DFT results

TiTa₃(PO₄)₆ [P1] by r²SCAN+U -> elastic stiffness C44 42.1 GPa, elastic stiffness C55 40.6 GPa, elastic stiffness C66 51.1 GPa, elastic stiffness C14 12.0 GPa, elastic stiffness C15 6.6 GPa, elastic stiffness C16 2.4 GPa
YPt₉Ga₂ [P4/mmm] by DFT-r2SCAN -> elastic stiffness C11 282 GPa, elastic stiffness C12 183 GPa, elastic stiffness C13 183 GPa, elastic stiffness C33 294 GPa, elastic stiffness C44 88.0 GPa, elastic stiffness C66 79.7 GPa
Ba₂Pt₆GaSb [C2/m] by DFT-r2SCAN -> elastic stiffness C46 -6.2 GPa
AgC₄NH₃I [P1̄] by r²SCAN+rVV10 -> elastic stiffness C44 7.2 GPa, elastic stiffness C55 6.4 GPa, elastic stiffness C66 7.5 GPa, elastic stiffness C14 2.4 GPa, elastic stiffness C15 -1.1 GPa, elastic stiffness C16 -3.3 GPa
AgTaTeO₆ [P3̄1c] by DFT-r2SCAN -> elastic stiffness C11 222 GPa, elastic stiffness C12 145 GPa, elastic stiffness C13 36.4 GPa, elastic stiffness C33 61.5 GPa, elastic stiffness C44 9.7 GPa, elastic stiffness C15 1.2 GPa
hexagonal RbNiF3 [P63/mmc] by r²SCAN+U -> elastic stiffness C11 112 GPa, elastic stiffness C12 42.0 GPa, elastic stiffness C13 45.5 GPa, elastic stiffness C33 127 GPa, elastic stiffness C44 36.6 GPa
Mn₂GeSe₄ olivine by DFT-r2SCAN -> elastic stiffness C44 22.5 GPa, elastic stiffness C55 20.4 GPa, elastic stiffness C66 22.5 GPa
Er(OH)2Cl [P21/m] by r²SCAN+rVV10 -> elastic stiffness C46 5.6 GPa